DFT results

TiMnNiAl [F-43m, #216] | r2SCAN meta-GGA | magnetic moment: 0.00 μB/atom
Li5HF4 [R-3m, #166], +1.5% equibiaxial strain in (0001) | HSE06 hybrid DFT | calculated energy gap: 6.48 eV
LaY2Cu2Ga2 [R-3m, #166] | r2SCAN meta-GGA | bulk modulus B_0: 62 GPa
Ti4ON3 [Pm-3m] | r2SCAN meta-GGA | bulk modulus B_0: 284 GPa
Zr4CuP [P4/mcc, #124] | r2SCAN meta-GGA | shear modulus G: 50 GPa | E-modulus: 133 GPa
ordered Cd0.75Mg0.25S [R-3m, #166] | r2SCAN meta-GGA | V/N: 19.7 Å3/atom
IrCoPbO6 [P-31m, #162] | MACE-MPA-0 (machine-learned potential) | isotropic shear modulus μ (Hill approximation): 32.69 GPa | Young's modulus E in the Hill approximation: 82.83 GPa | frequency of the highest optical mode at Γ in the computed cell: 558.0 1/cm | ΔE vs. P312 order: 57.82 meV atom⁻¹ | Poisson's ratio (Voigt–Reuss–Hill average): 0.267 | aggregate compressional wave velocity V_P: 3.520 km/s
caesium hydrogen monofluorophosphate [P-1, #2] | r2SCAN meta-GGA | bulk modulus divided by modulus of rigidity: 2.62 | speed of sound (longitudinal): 2.76 km/s | shear wave velocity: 1.39 km/s | mean acoustic wave velocity: 1.55 km/s | Θ_D: 183 K | minimal lattice thermal conductivity (k_min): 0.48 W m⁻¹ K⁻¹
La2Ag2O2TeSe [P4mm, #99], holes | r²SCAN + SOC | peak τ-scaled power factor σS²/τ at 300 K under the constraint abs(S) ≥ 100 μV K⁻¹: 4.0 ×10¹⁰ W/(m K² s) | peak τ-scaled power factor σS²/τ at 600 K under the constraint abs(S) ≥ 100 μV K⁻¹: 19 ×10¹⁰ W/(m K² s)
La2CoN [Immm, #71] | r²SCAN + SOC | orbital contribution to the Co magnetic moment with spins oriented along [0 1 0.01]: 0.058 μ_B
KNbSiO5 [C2/c, #15] | r²SCAN shifted to the HSE06 gap | n (λ = 589 nm, E nearly ⊥ bc): 1.93 | RI at 589 nm (along b): 1.96 | 589 nm refractive index for polarization 4° off the c-axis: 2.10
CaRhIrP2 [P3221, #154] | r2SCAN meta-GGA | CBM effective mass: 1.20 mₑ
SrAlIO6 [P-31c, #163], absolute temperature 600 K | r2SCAN meta-GGA | frequency ω at which the normalized cumulative κ_L reaches 50%: 76 1/cm | frequency ω at which the normalized cumulative κ_L reaches 90%: 213 1/cm
MgIn2Bi [P4/mmm] | r²SCAN+rVV10 | average Bader charge of Mg: 1.43 e | average Bader charge of In: -0.13 e | average Bader charge of Bi: -1.16 e
K6Br5Cl [C2/m] | r²SCAN+rVV10 | main component V_zz of the EFG tensor at Cl: 0.06 ×10²¹ V/m² | Cl quadrupolar asymmetry parameter η_Q: 0.15 | abs(C_Q) for Cl: 0.119 MHz | highest Cl NQR frequency: 0.060 MHz
ordered W0.5Mo0.5O2 [Cmmm, #65] | r²SCAN+U | bulk modulus B_0: 234 GPa
Mg3Ir4Sn [Pmmm] | r2SCAN meta-GGA | iridium 5d occupation number per atom: 8.5 | barycentre of the filled part of the Ir 5d band referenced to the Fermi energy: -2.31 eV | tin 5s occupation number per atom: 1.3 | barycentre of the filled part of the Sn 5s band referenced to the Fermi energy: -8.92 eV | tin 5p occupation number per atom: 2.8 | barycentre of the filled part of the Sn 5p band referenced to the Fermi energy: -4.71 eV
ZnVF6 [P-1, #2] | r²SCAN+U | V atomic magnetic moment μ(V): 0.79 μ_B
La5Mg4Zn4 [I4/m, #87] | r2SCAN meta-GGA | absorptive part of the interband relative permittivity at 3 eV: 9.1 | absorptive part of the interband relative permittivity at 5 eV: 4.5
HfIrGa [P-62m, #189] | r2SCAN meta-GGA | saturation magnetic polarisation J_s: 0.017 T | spin polarization ratio at the Fermi level: 46 %
LaMo6Te8 [R-3, #148] | r²SCAN+rVV10 | partial DOS of La 5d states at E_F per eV and La atom: 0.30 | partial DOS of La 4f states at E_F per eV and La atom: 0.13 | partial DOS of Mo 4d states at E_F per eV and Mo atom: 0.86 | partial DOS of Te 5s states at E_F per eV and Te atom: 0.014 | partial DOS of Te 5p states at E_F per eV and Te atom: 0.43
Y2RuIr [Fm-3m, #225] | r2SCAN meta-GGA | density of states at the Fermi level: 0.45 per eV per atom
tin(II) oxide carbodiimide [Pccn, #56], hydrogen in an interstitial position (H_{i}), Δμ at the growth limit of lowest defect ΔH_f | r²SCAN with HSE06 band edges | formation energy with the Fermi level at midgap: 1.50 eV
Sr6Si2NCl [Fm-3m, #225] | r²SCAN + SOC | VB split-off energy: 0.036 eV | energy separation of the spin-split valence bands: 0.00 meV | valence-band spin-splitting constant: 0.00 eV Å | conduction-band spin splitting: 0.00 meV | linear spin-splitting coefficient of the conduction band: 0.00 eV Å
Pt3B2 [R-3c, #167] | r2SCAN meta-GGA (remark: metallic, and in good metals electrons carry most of the heat) | κ_el at 300 K from the Wiedemann–Franz relation: 75 W m⁻¹ K⁻¹ | bulk modulus divided by modulus of rigidity: 3.09 | speed of sound (longitudinal): 4.73 km/s | shear wave velocity: 2.25 km/s | mean acoustic wave velocity: 2.53 km/s | Θ_D: 326 K | minimal lattice thermal conductivity (k_min): 0.96 W m⁻¹ K⁻¹
MgHgS2 [R3m], at 300 K | r2SCAN meta-GGA | median mean free path Λ of thermal energy carriers: 13 nm | median v_g of heat-carrying phonons: 2.8 km/s | median τ of heat-carrying phonons: 4.2 ps
Ti3Zn2O [P4132, #213] | r2SCAN meta-GGA (remark: the magnetic order is undecided) | magnetic moment: 0.26 μB/atom
C2/m NbAs2(001) on P3121 Te(10-10) | r²SCAN+rVV10 (remark: this method failed a lab check: work of separation) | work of separation W_sep: 2.33 J m-2
CsHf2(AsO4)3 [R-3c, #167] | r2SCAN meta-GGA | frequency ω of the strongest infrared-active mode: 819 1/cm | highest infrared intensity among the vibrational modes: 5810 km/mol | IR intensity summed over all modes: 16230 km/mol | maximum polar LO phonon wavenumber: 1003 1/cm
Sn4Bi [P21/c, #14] | r²SCAN+rVV10 | absorptive part of the interband relative permittivity at 0.5 eV: 244 | absorptive part of the interband relative permittivity at 0.75 eV: 144 | absorptive part of the interband relative permittivity at 1 eV: 83 | absorptive part of the interband relative permittivity at 1.25 eV: 50 | absorptive part of the interband relative permittivity at 1.5 eV: 33 | absorptive part of the interband relative permittivity at 2 eV: 19
Sr2Zn2As3 [C2/m, #12] | r²SCAN + SOC (remark: The undoped crystal's own electrons and holes change the coefficient by 10 μV/K or more up to 10¹⁹ per cm³ at 600 K and up to 10¹⁹ at 900 K, and the second set's often at heavier doping and lower temperature too. Those values hang on the gap, and on giving electrons and holes the same relaxation time. r2SCAN usually makes a gap too narrow. HSE06 gives these bands a gap of 0.65 eV) | Seebeck coefficient along the most conductive principal axis at 600 K without doping: 42 μV K⁻¹ | Seebeck coefficient along the most conductive principal axis at 900 K without doping: 52 μV K⁻¹ | 300 K undoped thermopower along the axis of second-highest σ: -290 μV K⁻¹ | 600 K undoped thermopower along the axis of second-highest σ: -107 μV K⁻¹ | 900 K undoped thermopower along the axis of second-highest σ: -36 μV K⁻¹
ZrPtCuAl [F-43m, #216] | r2SCAN meta-GGA | shear modulus G: 30.2 GPa | E-modulus: 85.4 GPa | Poisson coefficient: 0.41 | ρ: 9.84 g/cm^3 | bulk modulus B: 167 GPa | universal anisotropic index: 0.42